At the SevenNet-0 (machine-learned potential) level, CdO (Fm-3m) shows a volume of the unit cell (Z = 4) of 109.5 Å³ and a volume per atom of 13.68 Å³.